Computed values

rubidium hexafluorogermanate in Cc / DFT-r2SCAN / volume of the unit cell (Z = 4): 680.8 Å³
PbMgSe2 in C2/m / PET-MAD-S 1.6 (machine-learned potential) / volume of the unit cell: 400.7 Å³ / number of formula units Z: 4 / volume per atom: 25.05 Å³
Al2GeO5 in Cmcm / MACE-MPA-0 (machine-learned potential) / volume of the unit cell: 325.6 Å³ / number of atoms in the cell: 32
WTi₂Si₆ in C222 / DFT-PBEsol / volume of the unit cell (18 atoms): 245.3 Å³
Co₂Ac₃LiO₉ in P3̄m1 / r2SCAN+U / volume of the unit cell: 176.1 Å³ / number of formula units Z: 1
Mg₃LiRbO₄ in Cm / DFT-HSE06 / volume of the unit cell: 228.2 Å³ / number of formula units Z: 2
GePbSi2C3Sn in Cm / DFT-PBEsol / volume of the unit cell (Z = 2): 251.8 Å³ / volume per atom: 15.74 Å³
HfSe in P6̄m2 / BEEF-vdW / volume of the unit cell: 39.18 Å³ / number of formula units Z: 1 / volume per atom: 19.59 Å³